Simulation summary

Fe2CuTlSe2S2 (space group C2/m) / DFT (r2SCAN) / max. atomic moment 3.33 μB / magnetisation μ0M 0.00 T / min(E_non-FM) − EFM -451 meV per magnetic atom
Ge2IrO6 (space group P4_2/mnm) / DFT (r2SCAN) (remark: the magnetic order is undecided) / max. atomic moment 0.46 μB / magnetisation μ0M 0.00 T / min(E_non-FM) − EFM -1 meV per magnetic atom